| Crystal | Symmetry | Method | C<sub>abs</sub>/V of a small sphere in water (400–700 nm) [μm²/μm³] | C<sub>abs</sub>/V of a small sphere in water (700–1350 nm) [μm²/μm³] |
|---|---|---|---|---|
| MgCuBi | P63mc | r2SCAN meta-GGA | 9.1 | 2.3 |
| Y-Zn-Al compound Y<sub>5</sub>ZnAl<sub>4</sub> | P4/mmm | r2SCAN meta-GGA | 13 | 2.9 |
| MnRh3Ge2 | P63/mmc | r2SCAN meta-GGA | 16 | 5.3 |
| SrAg<sub>3</sub>Ni<sub>4</sub>O<sub>12</sub> (strontium silver nickel oxide) | Im-3 | r2SCAN+U | 17 | 13 |
| C15 CaPt<sub>2</sub> | - | r2SCAN meta-GGA | 19 | 4.9 |
| Ba2Pd6AuSi | C2/m | r2SCAN meta-GGA | 17 | 5.6 |
| MgPtSi | Pnma | r2SCAN meta-GGA | 22 | 4.3 |
| Au-Zn-Sn compound Au<sub>4</sub>Zn<sub>4</sub>Sn | I4/m | r2SCAN meta-GGA | 9.2 | 1.9 |
| Ti2CoCu | Fm-3m | r2SCAN meta-GGA | 13 | 7.3 |
| La-Mg-Rh-Ir compound La<sub>2</sub>Mg<sub>4</sub>RhIr | Amm2 | r2SCAN meta-GGA | 17 | 6.3 |
| Co-Ir-Zn compound CoIr<sub>2</sub>Zn | R3m | r2SCAN meta-GGA | 12 | 3.6 |
| Sc-Zr-Fe-Ni compound ScZrFeNi | F-43m | r2SCAN meta-GGA | 15 | 6.2 |